Compound  Symmetry  System  Functional  Result
α-MoB₂  P6/mmm  12 GPa  DFT-PBEsol  lowest optical phonon at the zone centre (negative if imaginary) 323.7 cm⁻¹
tetragonal CaC₂  -  -  DFT (LDA)  calculated smallest direct gap 2.024 eV
RuWN  P4/nmm  -  PET-OMAD-S (machine-learned potential)  shear modulus (Hill average) 132.8 GPa; Young's modulus (Hill average) 350.7 GPa; elastic constant C11 644.0 GPa; elastic constant C12 216.5 GPa; elastic constant C13 189.8 GPa; elastic constant C33 485.4 GPa
VWCl6  P2/m  -  r2SCAN+U+rVV10  volume 23.7 Å³/atom